Task: estimate the r2SCAN+rVV10 result for TlCa₂AsTe₄ in Cm, #8.
Answer: lowest optical vibration at Γ 34 cm⁻¹ and highest vibration at Γ, with the longitudinal shift 205 cm⁻¹

Task: estimate the GGA-PBEsol result for LuY₂O₄Br in Cmcm, #63.
Answer: mean linear thermal expansion at 300 K in the full quasi-harmonic approximation by PBEsol 7.7 10⁻⁶/K and share of the positive part of the expansion at 300 K that modes with a negative Grüneisen parameter cancel, by PBEsol 4 %

Q: What does r2SCAN+rVV10 give for CsAu₃TiS₄ in P-43m, #215?
A: The volume is 26.3 Å³ per atom.

Task: estimate the HSE06 result for Rb₂MoO₄ in Fddd, #70.
Answer: calculated least direct gap 6.15 eV

Task: estimate the GGA-PBEsol result for cubic Li₂S (P = 1.5 GPa).
Answer: calculated band gap 3.18 eV

Q: What does AM05 give for half-Heusler TiCoSb in F-43m (at 2 GPa) (remark: doubtful: the differences between the cells may be largely numerical noise or rounding)?
A: The lowest optical phonon at the zone centre (negative if imaginary) is 246.3 cm⁻¹.

Q: What does r²SCAN give for BaIrAs in P2₁3, #198?
A: The formation energy is -0.92 eV per atom.

Task: estimate the r2SCAN+U result for Ba₂MnVO₆ in I4/mmm, #139.
Answer: magnetic moment 0.00 μB per atom